formula & space group & system & method & result \\
\hline
Cd3In2GaP3Se3 & Cm & at 3 GPa & r2SCAN meta-GGA & wavenumber of the lowest-lying optical phonon at the Brillouin zone centre (negative if imaginary) 40.34 cm⁻¹ \\
MnP-type WP & No. 62 & (010) biaxial strain, ε = -1% & DFT (PBEsol) & wavenumber of the lowest-lying optical phonon at the Brillouin zone centre (negative if imaginary) 131.4 cm⁻¹ \\
Rb2LiBi & Cmcm & +2% biaxial strain in the (001) plane & r2SCAN meta-GGA & wavenumber of the lowest-lying optical phonon at the Brillouin zone centre (negative if imaginary) 40.49 cm⁻¹ \\
In2SnPb & No. 119 & +2% [010] uniaxial strain & DFT (PBEsol) & wavenumber of the lowest-lying optical phonon at the Brillouin zone centre (negative if imaginary) 59.03 cm⁻¹ \\
ordered Hg0.125Zn0.875Te & No. 156 & - & PET-MAD-S 1.6 (machine-learned potential) & wavenumber of the lowest-lying optical phonon at the Brillouin zone centre (negative if imaginary) 17.90 cm⁻¹; mean κ_lat (T = 300 K) 4.624 W/m·K; phonon thermal conductivity κ_ph in the plane normal to c at room temperature 5.682 W/m·K; c-axis κ_lat at room temperature 2.507 W/m·K; orientation-averaged phonon thermal conductivity at room temperature for isotopically pure material 4.781 W/m·K \\
Pt3Al & No. 225 & at the lattice parameters of Cu3Al & r2SCAN meta-GGA & wavenumber of the lowest-lying optical phonon at the Brillouin zone centre (negative if imaginary) 163.5 cm⁻¹ \\
MgPtPdSn & No. 216 & - & HSE06 hybrid DFT & wavenumber of the lowest-lying optical phonon at the Brillouin zone centre (negative if imaginary) 82.96 cm⁻¹ \\
tetragonal PtS & - & - & DFT (PBEsol) & wavenumber of the lowest-lying optical phonon at the Brillouin zone centre (negative if imaginary) 107.6 cm⁻¹ \\